Computed values

Hf2V [C2/m] by r2SCAN meta-GGA -> unit cell volume (12 atoms) 231.0 Å³
tetragonal YOCl [P4/nmm] by PET-OMat-S (machine-learned potential) -> unit cell volume 102.8 Å³, number of atoms in the cell 6
Zr5NbPt2 [P-4m2] by PET-OMAD-S (machine-learned potential) -> unit cell volume (Z = 1) 151.7 Å³, volume per atom 18.97 Å³
Li2ZnSiS4 [Pc] by r²SCAN+rVV10 -> unit cell volume (16 atoms) 306.7 Å³
Mg2Pd [I4/mmm] by optB86b-vdW -> unit cell volume 106.3 Å³, number of atoms in the cell 6, volume per atom 17.72 Å³
Cs2Zn2STe2 [C2/m] by r2SCAN meta-GGA -> unit cell volume (14 atoms) 479.6 Å³
Zr4RhSi [P4/mcc] by r2SCAN meta-GGA -> unit cell volume (12 atoms) 235.7 Å³
LiLu2NbO6 [P21/c] by HSE06 hybrid DFT -> unit cell volume (Z = 2) 233.8 Å³
PtIn2Te5 [C2/m] by r²SCAN+rVV10 -> unit cell volume 1400 Å³, number of atoms in the cell 48
CoPtCu12 [R-3] by DFT (PBEsol) (remark: not the ground state) -> unit cell volume (hexagonal axes) 485.7 Å³, number of atoms in the cell 42
TiGeSiO6 [P2] by SevenNet-l3i5 (machine-learned potential) -> unit cell volume 153.3 Å³, number of formula units Z 1, volume per atom 17.03 Å³
Ti5Sn2S12 [C2/m] by r2SCAN meta-GGA -> unit cell volume 876.3 Å³, number of atoms in the cell 38
RbNaMgCdBi2 [Pmm2] by HSE06 hybrid DFT -> unit cell volume (6 atoms) 206.1 Å³, volume per atom 34.34 Å³
SrAuIn3 [I4mm] by HSE06 hybrid DFT -> unit cell volume 264.9 Å³, number of formula units Z 2, volume per atom 26.49 Å³
AgMgVF6 [Imma] by DFT (PBE) -> unit cell volume 566.3 Å³, number of formula units Z 4
La4O4TeSe [Cmmm] by r²SCAN+rVV10 -> unit cell volume (20 atoms) 426.2 Å³
alpha-NaFeO2 [R-3m] by DFT (PBE) -> unit cell volume (hexagonal axes, 12 atoms) 130.3 Å³
Ta3Ni [Pm-3n] by TM -> unit cell volume 129.1 Å³, number of formula units Z 2, volume per atom 16.13 Å³
SnO [R3c] by optB86b-vdW -> unit cell volume (hexagonal axes, 36 atoms) 724.0 Å³
LiHg2GaCl4 [Fddd] by r²SCAN+rVV10 -> unit cell volume 1832 Å³, number of atoms in the cell 64
NaCu2 [Fd-3m] by PET-OMat-S (machine-learned potential) -> unit cell volume (Z = 8) 376.1 Å³
Ge4SnC3 [P3m1] by GFN1-xTB (tight binding) -> unit cell volume (Z = 1) 127.9 Å³
Na2GeBr4 [Cmmm] by rev-vdW-DF2 -> unit cell volume (Z = 2) 416.3 Å³
HfPtSi2 [Pmc21] by DFT (PBEsol) -> unit cell volume 128.2 Å³, number of atoms in the cell 8, volume per atom 16.03 Å³